DFT results

Formula  Space group  Method  Mean local plus induced spin moment per Co atom [μB]  Mean local plus induced spin moment per Cr atom [μB]
KCo2CrCl8  R-3  r2SCAN+U+rVV10  3  3